Simulation summary

r2SCAN with HSE06 band edges gives substitutional Li on the Ca site in calcium gallium sulfide (Fddd) (Wyckoff site 8b, x = 0.12, y = 0.12, z = 0.62) (remark: further charges may be stable) a 0–0 transition energy for electron capture starting from charge state 0 of 3.37 eV, a Franck-Condon shift dFC for capture of an electron by a center of charge 0 of 0.51 eV, an average phonon energy ⟨ħω⟩ for electron trapping at a defect of charge 0 of 29 meV, a lower limit of the Huang-Rhys parameter for electron capture at q = 0 of 17.9, a classical electron capture barrier for charge state 0 of 3.99 eV and an Eem (radiative e⁻ capture, initial charge 0) of 2.86 eV.